HSE06 hybrid DFT predicts that the (B_Si + Ti_Hf) complex in hafnon (hafnium(IV) silicate) (remark: the host may rearrange around B_Si–Ti_Hf(+1)) has a pairing energy for B_Si^{+1} + Ti_Hf^{0} ⇌ (B_Si-Ti_Hf)^{+1} (positive if bound) of 0.32 eV.

r2SCAN meta-GGA gives Hf on Si's site next to O on N's site in beta-Si3N4 (P63/m) a pairing energy for Hf_Si^{0} + O_N^{+1} ⇌ (Hf_Si-O_N)^{+1} (positive if bound) of 0.70 eV.

r2SCAN meta-GGA gives the (C_Ga + S_N) complex in wurtzite gallium mononitride a pairing energy for C_Ga^{+1} + S_N^{+1} ⇌ (C_Ga-S_N)^{+2} (positive if bound) of 0.51 eV.

r2SCAN meta-GGA predicts that the (S_C + S_C) complex in 4H-carborundum has a pairing energy for S_C^{+1} + S_C^{+2} ⇌ (S_C-S_C)^{+3} (positive if bound) of -0.90 eV, a pairing energy for S_C^{+1} + S_C^{+1} ⇌ (S_C-S_C)^{+2} (positive if bound) of -0.31 eV, a pairing energy for S_C^{0} + S_C^{+1} ⇌ (S_C-S_C)^{+1} (positive if bound) of 0.01 eV and a pairing energy for S_C^{0} + S_C^{0} ⇌ (S_C-S_C)^{0} (positive if bound) of 0.06 eV.

PBE0 predicts that the (C_O + Si_In) complex in bixbyite diindium trioxide (Ia-3) (remark: C_O–Si_In(+3) has rearranged away from the named sites) has a pairing energy for C_O^{+2} + Si_In^{+1} ⇌ (C_O-Si_In)^{+3} (positive if bound) of 1.29 eV.

HSE06 hybrid DFT gives the (Si_Zr + F_i) complex in monoclinic zirconium(IV) oxide (P2_1/c) (remark: the host may rearrange around Si_Zr–F_i(0); Si_Zr–F_i can rearrange into a lower defect; the host may rearrange around F_i(0); F_i can rearrange into a lower defect) a pairing energy for Si_Zr^{0} + F_i^{0} ⇌ (Si_Zr-F_i)^{0} (positive if bound) of 0.78 eV.

r2SCAN meta-GGA predicts that the (Be_Ga + Si_Ga) complex in β-gallium sesquioxide has a pairing energy for Be_Ga^{0} + Si_Ga^{+1} ⇌ (Be_Ga-Si_Ga)^{+1} (positive if bound) of 0.02 eV and a pairing energy for Be_Ga^{-1} + Si_Ga^{+1} ⇌ (Be_Ga-Si_Ga)^{0} (positive if bound) of 0.36 eV.

r2SCAN meta-GGA predicts that the (Al_Hf + N_O) complex in monoclinic hafnium(IV) oxide (P2_1/c) (remark: the host may rearrange around N_O(+3)) has a pairing energy for Al_Hf^{-1} + N_O^{+3} ⇌ (Al_Hf-N_O)^{+2} (positive if bound) of 2.79 eV.